Calculated properties

crystal, symmetry, system, theory, remark, result, experiment
cubic LaNiSi, P213, -, r2SCAN, -, states at the Fermi level 0.88 per eV per atom, -
tetragonal MoFe3Si2, P4/mmm, "ε_[001] = +1.6%, uniaxial", PBEsol, -, volume 11.0 Å³ per atom, -
monoclinic K3Nd(PO4)2, P21/m, -, r2SCAN, -, distance to the next valence band 0.00 eV, -
tetragonal Hf4Pd15In, P4/mmm, -, r2SCAN, -, unscreened plasma energy of free electrons 2.56 eV; least unscreened plasma energy over polarisations 2.22 eV; lowest plasmon 9.61 eV; sunlight absorbed by an opaque piece 45 %; daylight through a 10 nm film 10 %; width of hyperbolic range 0.00 eV, -
Sc4TaIr5, P4/mmm, -, r2SCAN, -, calculated band gap 0.00 eV, -
trigonal sulfur, P3221, -, r2SCAN+rVV10, -, elastic constant (C11) 20.1 GPa; elastic constant (C12) 6.4 GPa; elastic constant (C13) 6.2 GPa; elastic constant (C33) 141 GPa; elastic constant (C44) 7.8 GPa; elastic constant (C14) -3.4 GPa, -
tetragonal Ba3Hf2O5S2, I4/mmm, -, r2SCAN, -, distance to the next valence band 0.00 eV, -
triclinic C7H8CuIN2O2, P-1, -, r2SCAN+rVV10, -, nearest neighbours (N–H) 1.01 Å; nearest neighbours (H–C) 1.08 Å; nearest neighbours (C–O) 1.22 Å; nearest neighbours (N–C) 1.35 Å; nearest neighbours (C–C) 1.37 Å; nearest neighbours (N–Cu) 1.99 Å, -
tetragonal SmFe4Al8, I4/mmm, -, r2SCAN, "metallic, and in good metals electrons carry most of the heat", bulk over shear modulus 1.32; longitudinal sound speed 6.71 km/s; transverse sound speed 4.12 km/s; mean sound speed 4.55 km/s; Debye temperature 552 K; minimum lattice thermal conductivity 1.4 W/(m K), -
monoclinic Cu5Au6Al, P2/m, -, r2SCAN, -, mean Bader basin volume (Cu) 11.1 Å³; mean Bader basin volume (Au) 19.2 Å³; mean Bader basin volume (Al) 6.1 Å³, -
Pd3AuZn4, P4/mmm, -, r2SCAN, -, plasma frequency 6.75 eV; rms Fermi velocity 9.95 ×10⁵ m/s; resistivity times mean free path 11.6 ×10⁻¹⁶ Ω m²; lowest plasma frequency 6.29 eV; highest plasma frequency 7.59 eV; resistivity times mean free path along best axis 10.5 ×10⁻¹⁶ Ω m², -
monoclinic indium germanate, C2/m, under 12 GPa, HLE16, -, calculated band gap 3.59 eV, In2Ge2O7 (C2/m) at ambient pressure: band gap 4.43 eV
orthorhombic La2Ni2ZnGa3, Cmmm, -, r2SCAN, -, volume 19.7 Å³ per atom, -
alpha-TiCr2, -, "ε_[111] = +0.5%, uniaxial", PBEsol, -, lowest optical phonon at the zone centre (negative if imaginary) 234.1 cm⁻¹, -
orthorhombic Pb4S3Se, Pmmn, in the Hg4S3Se lattice, LDA, -, calculated band gap 0.00 eV, -
monoclinic TlMnAuCl6, C2, -, r2SCAN+U+rVV10, -, "sizes of spin moments (with spin-orbit coupling, Mn) 4.38 μB", -
tetragonal AlGeTaO6, P42nm, "ε_[001] = +2%, uniaxial", BEEF-vdW, -, hole mass (harmonic mean over directions) 1.664 m_e, -
delafossite silver chromite, -, -, r2SCAN+U, -, formation energy -1.65 eV per atom, -
chalcopyrite magnesium germanium phosphide, -, -, r2SCAN, signs depend on the cell's orientation, electrons' part of the Pockels coefficient (r63) -3.73 pm/V; electrons' part of the Pockels coefficient (r41) -3.48 pm/V, -
monoclinic Ca2PtSnO6, P21/c, vanadium-on-Sn substitution, r2SCAN with HSE06 band edges, -, zero phonon line (hole capture at charge 0) 1.38 eV; relaxation energy (hole capture at charge 0) 0.37 eV; mean phonon energy (hole capture at charge 0) 66 meV; lower bound on the Huang Rhys factor (hole capture at charge 0) 5.7; classical barrier to nonradiative capture (hole capture at charge 0) 0.68 eV; emission peak if radiative (hole capture at charge 0) 1.01 eV, -
TlErP2Se6, P21, -, r2SCAN+rVV10, -, isochoric specific heat at 298 K 0.253 J/(g K), -
Rb2BiSbO4, C2, -, r2SCAN, -, mean Bader charge (Rb) 0.84 e; mean Bader charge (Bi) 1.71 e; mean Bader charge (Sb) 1.79 e; mean Bader charge (O) -1.30 e, -
orthorhombic KBeN, Cmce, -, PBEsol, -, elastic Debye temperature 586.0 K, -
rhombohedral Co4NiVS8, R3m, under biaxial strain of +3% in the (0001) plane, OFR2, -, density of states within about 0.4 eV of the Fermi level 0.347 states/eV per atom; spin polarisation near the Fermi level -13.45 %; largest spin moment on one atom 2.024 μB, -
CuTi4S8, F-43m, -, r2SCAN, -, unscreened plasma energy of free electrons 2.06 eV; lowest plasmon 20.44 eV; sunlight absorbed by an opaque piece 64 %; daylight through a 10 nm film 42 %; mean interband ε2 from 800 to 2500 nm 8.5, -
CH/MoSe2 bilayer, -, -, HSE06 with r2SCAN's spin-orbit shift, -, calculated lower sheet's gap 1.79 eV; calculated upper sheet's gap 4.32 eV, -
tetragonal lanthanum oxybromide, P4/nmm, -, r2SCAN+rVV10, -, bulk modulus 59 GPa, -
wurtzite InN, P63mc, -, r2SCAN, -, density 6.86 g/cm³; cohesive energy 3.69 eV/atom, "density 6810 kg/m³ (wurtzite, 300 K), cohesive energy 175 kcal/mol (wurtzite)"
Fm-3m NaCl(100) on Fm-3m LiF(100), -, -, r2SCAN+rVV10, -, work of separation 0.221 J/m²; shortest distance across 2.67 Å; interface dipole 0.751 eV, -
2H-barium nickelate, P63/mmc, "Re-on-Ni substitution, substitution level 1/6", PBEsol+SOC, -, "net spin moment of the cell 2.997 μB; largest spin moment on one atom 0.911 μB; largest orbital moment on one atom, in size 0.051 μB", -
orthorhombic Mg14NbSb, Amm2, -, r2SCAN, -, states at Fermi level with spin-orbit coupling 0.40 per eV per atom, -
monoclinic Dy4MgS7(31-1) slab, C2/m, -, r2SCAN+rVV10, 4f levels left out, surface ionization energy 5.21 eV, -